crystal, space group, theory, remark, result
Co2AlGa, Fm-3m, PBEsol, -, unit cell volume 181.3 Å³; number of atoms in the cell 16
LaAu4Sb, F-43m, r2SCAN, -, conventional cell volume 522.0 Å³; number of formula units Z 4; volume per atom 21.75 Å³
CaBr2Cl2, P-1, PET-MAD-S 1.6 (machine-learned potential), -, conventional cell volume (10 atoms) 294.6 Å³
LiPd2GaO6, C2/c, r2SCAN, -, cell volume 456.4 Å³; number of formula units Z 4
FrKScAgCl6, F-43m, PBEsol, -, unit cell volume 1088 Å³; number of atoms in the cell 40
La2Au6Al, P-3m1, r2SCAN, -, unit cell volume (Z = 1) 195.1 Å³
GaAlSb2, P-4m2, PBE+D3, -, unit cell volume 117.9 Å³; number of formula units Z 1
Mg2Ru5GeB2, P4/mbm, r2SCAN, -, cell volume (Z = 2) 254.2 Å³
Sc12Os3Br16, P-1, r2SCAN+rVV10, -, volume of the conventional unit cell 861.8 Å³; number of formula units Z 1
GeC3, Pmm2, GFN1-xTB (tight binding), doubtful: it relaxed to a cell whose proportions differ from the given one's by over 8%, unit cell volume 103.7 Å³; number of atoms in the cell 8
W2SSe3, Pmn2_1, rev-vdW-DF2, -, unit-cell volume (12 atoms) 239.9 Å³; volume per atom 19.99 Å³
Ta3SiGe4, P-43m, PBE, -, cell volume (8 atoms) 197.2 Å³
CsKZnH4, Cmcm, r2SCAN, -, conventional cell volume 581.3 Å³; number of formula units Z 4
zinc-blende SrO, F-43m, MACE-MPA-0 (machine-learned potential), -, unit cell volume (8 atoms) 181.7 Å³; volume per atom 22.71 Å³
MgInSe2, I-4, r2SCAN+rVV10, -, cell volume V 480.5 Å³; number of atoms in the cell 16
CaMn2P2, P-3m1, r2SCAN+rVV10, -, unit-cell volume 96.35 Å³; number of formula units Z 1
CaYAlGeO6, P2_1, r2SCAN, -, unit cell volume (20 atoms) 205.8 Å³; volume per atom 10.29 Å³
HfSiS, P4/nmm, PBE, -, cell volume 100.1 Å³; number of formula units Z 2; volume per atom 16.68 Å³
Sc2CuPdAl2, C2/m, SevenNet-0 (machine-learned potential), -, cell volume V (12 atoms) 202.8 Å³
CaSnMoO6, P312, PBEsol, -, conventional cell volume 119.5 Å³; number of formula units Z 1
CoZnI3Br, P1, r2SCAN+D3(BJ), -, unit cell volume (Z = 1) 218.3 Å³
Ca2ZnIn3, Pmm2, r2SCAN, -, conventional cell volume (6 atoms) 152.8 Å³; volume per atom 25.46 Å³
zircon-type lutetium vanadate, I4_1/amd, PET-MAD-S 1.6 (machine-learned potential), -, cell volume (Z = 4) 305.9 Å³; volume per atom 12.74 Å³
ScGeSbTe4, F222, revPBE, -, volume of the unit cell (28 atoms) 906.0 Å³
K2Zn3GeP4, Cm, r2SCAN+rVV10, -, conventional cell volume (Z = 2) 431.2 Å³; volume per atom 21.56 Å³
Li2SiSeO6, R3, r2SCAN, -, volume of the unit cell (hexagonal axes) 271.1 Å³; number of atoms in the cell 30
LaTi2Al20, Fd-3m, revTPSS, -, unit cell volume (Z = 8) 3139 Å³; volume per atom 17.06 Å³
Ba6MoWO12, R-3, vdW-DF3-opt1, -, unit cell volume (hexagonal axes) 1092 Å³; number of formula units Z 3
AlGa3P4, R3m, PBEsol, -, "unit-cell volume (hexagonal axes, 24 atoms) 484.4 Å³"
Hf2AsP, P63/mmc, r2SCAN, -, conventional cell volume 151.7 Å³; number of atoms in the cell 8
NaV3O7, Pnma, r2SCANh, -, cell volume (44 atoms) 549.6 Å³
AgTe, P2_1/c, r2SCAN+rVV10, -, cell volume (Z = 4) 209.5 Å³